r2SCAN + SOC run on titanite-type CaAlSiO₄F, CB electrons finished: largest ratio of power factor to scattering time at 300 K = 2.9 ×10¹⁰ W/(m K² s), largest ratio of power factor to scattering time at 600 K = 8.1 ×10¹⁰ W/(m K² s), largest ratio of power factor to scattering time at 900 K = 15 ×10¹⁰ W/(m K² s)
r2SCAN + SOC run on Bi₃InTe₆ in R3m, CB electrons (remark: The undoped crystal's own electrons and holes change the coefficient by 10 μV/K or more up to 10¹⁹ per cm³ at 300 K, up to 10¹⁹ at 600 K and up to 10²⁰ at 900 K, and the second set's often at heavier doping and lower temperature too. Those values hang on the gap, and on giving electrons and holes the same relaxation time. r2SCAN usually makes a gap too narrow. HSE06 gives these bands a gap of 0.03 eV) finished: (S²σ/τ)_max at T = 300 K subject to abs(S) ≥ 100 μV/K = 1.4 ×10¹⁰ W/(m K² s)
HSE06 + SOC run on Cu2MgSiSe4 in I-42m, electrons finished: (S²σ/τ)_max at T = 300 K subject to abs(S) ≥ 100 μV/K = 1.7 ×10¹⁰ W/(m K² s), (S²σ/τ)_max at T = 600 K subject to abs(S) ≥ 100 μV/K = 4.5 ×10¹⁰ W/(m K² s), (S²σ/τ)_max at T = 900 K subject to abs(S) ≥ 100 μV/K = 16 ×10¹⁰ W/(m K² s)
r2SCAN + SOC run on ErSCl in Pmmn, CB electrons finished: largest ratio of power factor to scattering time at 300 K = 17 ×10¹⁰ W/(m K² s), largest ratio of power factor to scattering time at 600 K = 52 ×10¹⁰ W/(m K² s), largest ratio of power factor to scattering time at 900 K = 83 ×10¹⁰ W/(m K² s)
HSE06 + SOC run on BiB₄O₆(OH)₃ in P1̄, CB electrons (remark: The electrons are so heavy that they may hop rather than move in bands, which the calculation assumes) finished: largest ratio of power factor to scattering time at 300 K = 3.5 ×10¹⁰ W/(m K² s), largest ratio of power factor to scattering time at 600 K = 4.5 ×10¹⁰ W/(m K² s), largest ratio of power factor to scattering time at 900 K = 4.6 ×10¹⁰ W/(m K² s)
r2SCAN + SOC run on Cs2LiAsO4 in Cmc21, holes (remark: The holes are so heavy that they may hop rather than move in bands, which the calculation assumes) finished: largest ratio of power factor to scattering time at 300 K = 9.9 ×10¹⁰ W/(m K² s), largest ratio of power factor to scattering time at 600 K = 11 ×10¹⁰ W/(m K² s), largest ratio of power factor to scattering time at 900 K = 11 ×10¹⁰ W/(m K² s)
r2SCAN + SOC run on ThGeTe in I4/mmm, CB electrons (remark: The undoped crystal's own electrons and holes change the coefficient by 10 μV/K or more up to 10²¹ per cm³ at 300 K, up to 10²¹ at 600 K and up to 10²¹ at 900 K, and the second set's often at heavier doping and lower temperature too. Those values hang on the overlap, and on giving electrons and holes the same relaxation time. r2SCAN can close a real gap. HSE06 gives these bands no gap) finished: largest ratio of power factor to scattering time at 300 K = 44 ×10¹⁰ W/(m K² s)
HSE06 + SOC run on KMg(NH)(NH₂) in Pnma, free holes finished: largest ratio of power factor to scattering time at 300 K = 18 ×10¹⁰ W/(m K² s), largest ratio of power factor to scattering time at 600 K = 25 ×10¹⁰ W/(m K² s), largest ratio of power factor to scattering time at 900 K = 26 ×10¹⁰ W/(m K² s)
HSE06 + SOC run on Al2O3 in Pna21, electrons finished: largest ratio of power factor to scattering time at 600 K = 7.2 ×10¹⁰ W/(m K² s), largest ratio of power factor to scattering time at 900 K = 13 ×10¹⁰ W/(m K² s)
HSE06 + SOC run on rhombohedral antimony triselenide in R3̄m, free holes finished: (S²σ/τ)_max at T = 300 K subject to abs(S) ≥ 100 μV/K = 19 ×10¹⁰ W/(m K² s)
HSE06 + SOC run on cubic PZO in Pm3̄m, CB electrons finished: largest ratio of power factor to scattering time at 300 K = 7.3 ×10¹⁰ W/(m K² s), largest ratio of power factor to scattering time at 600 K = 20 ×10¹⁰ W/(m K² s), largest ratio of power factor to scattering time at 900 K = 35 ×10¹⁰ W/(m K² s)
r2SCAN + SOC run on tungsten monohydride (WH) in P6₃/mmc, CB electrons (remark: The undoped crystal's own electrons and holes change the coefficient by 10 μV/K or more up to 10²¹ per cm³ at 300 K, up to 10²¹ at 600 K and up to 10²¹ at 900 K, and the second set's often at heavier doping and lower temperature too. Those values, of which some even have their sign reversed, hang on the overlap, and on giving electrons and holes the same relaxation time. r2SCAN can close a real gap) finished: largest ratio of power factor to scattering time at 300 K = 0.21 ×10¹⁰ W/(m K² s), largest ratio of power factor to scattering time at 600 K = 0.058 ×10¹⁰ W/(m K² s), largest ratio of power factor to scattering time at 900 K = 5.4e-05 ×10¹⁰ W/(m K² s)
HSE06 + SOC run on Au₃NbTe₂Se₂ in Cmm2, CB electrons finished: largest ratio of power factor to scattering time at 300 K = 13 ×10¹⁰ W/(m K² s), largest ratio of power factor to scattering time at 600 K = 25 ×10¹⁰ W/(m K² s), largest ratio of power factor to scattering time at 900 K = 29 ×10¹⁰ W/(m K² s)
r2SCAN + SOC run on Ca₃MoO₆ in R3̄, CB electrons finished: largest ratio of power factor to scattering time at 300 K = 12 ×10¹⁰ W/(m K² s), largest ratio of power factor to scattering time at 600 K = 14 ×10¹⁰ W/(m K² s), largest ratio of power factor to scattering time at 900 K = 14 ×10¹⁰ W/(m K² s)
r2SCAN + SOC run on Sc2O2(SeO3) in P21/c, holes (remark: The holes are so heavy that they may hop rather than move in bands, which the calculation assumes) finished: largest ratio of power factor to scattering time at 300 K = 5.7 ×10¹⁰ W/(m K² s), largest ratio of power factor to scattering time at 600 K = 10 ×10¹⁰ W/(m K² s), largest ratio of power factor to scattering time at 900 K = 12 ×10¹⁰ W/(m K² s)
r2SCAN + SOC run on orthorhombic lanthanum tantalate, CB electrons finished: (S²σ/τ)_max at T = 300 K subject to abs(S) ≥ 100 μV/K = 12 ×10¹⁰ W/(m K² s)
r2SCAN + SOC run on Ga₃AlSb₄ in P4̄3m, CB electrons (remark: The undoped crystal's own electrons and holes change the coefficient by 10 μV/K or more up to 10¹⁸ per cm³ at 600 K and up to 10¹⁹ at 900 K, and the second set's often at heavier doping and lower temperature too. Those values hang on the gap, and on giving electrons and holes the same relaxation time. r2SCAN usually makes a gap too narrow. HSE06 gives these bands a gap of 0.83 eV) finished: (S²σ/τ)_max at T = 300 K subject to abs(S) ≥ 100 μV/K = 6.6 ×10¹⁰ W/(m K² s), (S²σ/τ)_max at T = 600 K subject to abs(S) ≥ 100 μV/K = 25 ×10¹⁰ W/(m K² s), (S²σ/τ)_max at T = 900 K subject to abs(S) ≥ 100 μV/K = 80 ×10¹⁰ W/(m K² s)
HSE06 + SOC run on Hg₂CdTe₃ in Cc, CB electrons finished: largest ratio of power factor to scattering time at 300 K = 0.52 ×10¹⁰ W/(m K² s), largest ratio of power factor to scattering time at 600 K = 1.7 ×10¹⁰ W/(m K² s), largest ratio of power factor to scattering time at 900 K = 3.4 ×10¹⁰ W/(m K² s)
HSE06 + SOC run on CdBeTe2 in Cm, holes finished: (S²σ/τ)_max at T = 300 K subject to abs(S) ≥ 100 μV/K = 3.2 ×10¹⁰ W/(m K² s), (S²σ/τ)_max at T = 600 K subject to abs(S) ≥ 100 μV/K = 15 ×10¹⁰ W/(m K² s)
HSE06 + SOC run on Ba₃Si₆O₁₂N₂ in P3̄, CB electrons finished: largest ratio of power factor to scattering time at 300 K = 2.9 ×10¹⁰ W/(m K² s), largest ratio of power factor to scattering time at 600 K = 7.7 ×10¹⁰ W/(m K² s), largest ratio of power factor to scattering time at 900 K = 13 ×10¹⁰ W/(m K² s)
r2SCAN + SOC run on Zn₂TeSe in Cm, CB electrons finished: largest ratio of power factor to scattering time at 300 K = 1.4 ×10¹⁰ W/(m K² s), largest ratio of power factor to scattering time at 600 K = 4.4 ×10¹⁰ W/(m K² s), largest ratio of power factor to scattering time at 900 K = 12 ×10¹⁰ W/(m K² s)
r2SCAN + SOC run on TlSe-type thallium indium diselenide, free holes (remark: The undoped crystal's own electrons and holes change the coefficient by 10 μV/K or more up to 10¹⁸ per cm³ at 900 K, and the second set's often at heavier doping and lower temperature too. Those values hang on the gap, and on giving electrons and holes the same relaxation time. r2SCAN usually makes a gap too narrow. HSE06 gives these bands a gap of 0.89 eV) finished: largest ratio of power factor to scattering time at 300 K = 3.7 ×10¹⁰ W/(m K² s), largest ratio of power factor to scattering time at 600 K = 9.2 ×10¹⁰ W/(m K² s), largest ratio of power factor to scattering time at 900 K = 15 ×10¹⁰ W/(m K² s)
r2SCAN + SOC run on AuGeP in C2, CB electrons (remark: The undoped crystal's own electrons and holes change the coefficient by 10 μV/K or more up to 10¹⁸ per cm³ at 600 K and up to 10¹⁹ at 900 K, and the second set's often at heavier doping and lower temperature too. Those values, of which some even have their sign reversed, hang on the gap, and on giving electrons and holes the same relaxation time. r2SCAN usually makes a gap too narrow. HSE06 gives these bands a gap of 0.57 eV) finished: largest ratio of power factor to scattering time at 300 K = 18 ×10¹⁰ W/(m K² s), largest ratio of power factor to scattering time at 600 K = 52 ×10¹⁰ W/(m K² s), largest ratio of power factor to scattering time at 900 K = 86 ×10¹⁰ W/(m K² s)
r2SCAN + SOC run on Ag2HgSiTeS3 in Cm, electrons (remark: The undoped crystal's own electrons and holes change the coefficient by 10 μV/K or more up to 10¹⁸ per cm³ at 600 K and up to 10¹⁹ at 900 K, and the second set's often at heavier doping and lower temperature too. Those values hang on the gap, and on giving electrons and holes the same relaxation time. r2SCAN usually makes a gap too narrow. HSE06 gives these bands a gap of 1.09 eV) finished: (S²σ/τ)_max at T = 300 K subject to abs(S) ≥ 100 μV/K = 1.7 ×10¹⁰ W/(m K² s), (S²σ/τ)_max at T = 600 K subject to abs(S) ≥ 100 μV/K = 6.6 ×10¹⁰ W/(m K² s), (S²σ/τ)_max at T = 900 K subject to abs(S) ≥ 100 μV/K = 28 ×10¹⁰ W/(m K² s)